Calculated properties

Within r2SCAN, Ga2SiSe (space group I-42d) is found to have a vibrational free energy (50 K) of 36 meV/atom, a vibrational free energy (100 K) of 33 meV/atom, a vibrational free energy (200 K) of 15 meV/atom, a vibrational free energy (298 K) of -14 meV/atom, a vibrational free energy (600 K) of -142 meV/atom and a vibrational free energy (1000 K) of -370 meV/atom.